formula; symmetry; theory; result
orthorhombic Ga5ZnNi6; Cmmm, No. 65; DFT (r2SCAN); "energy above the ground-state hull 29 meV per atom; atomisation energy per atom 3.99 eV/atom; density of states at the Fermi level 0.44 per eV per atom; γ_bare 12.5 mJ/(mol K²); mass density 8.93 g/cm³"
tetragonal GaIn4Mg3Ba2; P-4m2, No. 115; DFT (r2SCAN); "energy above the ground-state hull 64 meV per atom; atomisation energy per atom 2.56 eV/atom; density of states at the Fermi level 0.37 per eV per atom; γ_bare 8.7 mJ/(mol K²); mass density 5.09 g/cm³"
orthorhombic RuHfSi2; Immm, No. 71; DFT (r2SCAN); "energy above the ground-state hull 31 meV per atom; atomisation energy per atom 6.28 eV/atom; density of states at the Fermi level 0.32 per eV per atom; γ_bare 3.00 mJ/(mol K²); mass density 9.27 g/cm³; spin-orbit-corrected formation energy per atom -0.777 eV/atom"
tetragonal In2Ti4Hf2N; I4/mmm, No. 139; DFT (r2SCAN); "energy above the ground-state hull 54 meV per atom; atomisation energy per atom 5.15 eV/atom; density of states at the Fermi level 0.74 per eV per atom; γ_bare 15.57 mJ/(mol K²); mass density 8.38 g/cm³; spin-orbit-corrected formation energy per atom -0.596 eV/atom"
monoclinic Ga2Pd8Sb; C2/m, No. 12; DFT (r2SCAN); "energy above the ground-state hull 26 meV per atom; atomisation energy per atom 4.22 eV/atom; density of states at the Fermi level 0.38 per eV per atom; γ_bare 9.9 mJ/(mol K²); mass density 10.83 g/cm³; spin-orbit-corrected formation energy per atom -0.487 eV/atom"
TaCoIrPt; Pmmm; DFT (r2SCAN); "energy above the ground-state hull 25 meV per atom; atomisation energy per atom 6.94 eV/atom; density of states at the Fermi level 0.30 per eV per atom; γ_bare 2.80 mJ/(mol K²); mass density 18.19 g/cm³; spin-orbit-corrected formation energy per atom -0.566 eV/atom"
Dy5Sb3; P63/mcm; r²SCAN+rVV10; "energy above the ground-state hull 0.0 meV per atom; density of states at the Fermi level 0.68 per eV per atom; γ_bare 12.80 mJ/(mol K²); mass density 9.11 g/cm³; total magnetic moment without the 4f contribution 0.00 μB per formula unit; spin-orbit-corrected formation energy per atom -1.114 eV/atom"
monoclinic Sn3InBa2; Cm, No. 8; DFT (r2SCAN); "energy above the ground-state hull 25 meV per atom; atomisation energy per atom 3.38 eV/atom; density of states at the Fermi level 0.43 per eV per atom; γ_bare 6.06 mJ/(mol K²); mass density 5.77 g/cm³; spin-orbit-corrected formation energy per atom -0.677 eV/atom"